CoGa2Br6Cl2 (C2/m) by r2SCAN+U+rVV10 -> antiferromagnetic ordering temperature 1.4 K, magnetic ordering temperature in the mean-field approximation 2.0 K, Curie–Weiss temperature -1.9 K, spin wave (SW) bandwidth W_SW 0.35 meV, maximum magnon velocity 0.26 km s⁻¹, min. magnon speed 0.17 km s⁻¹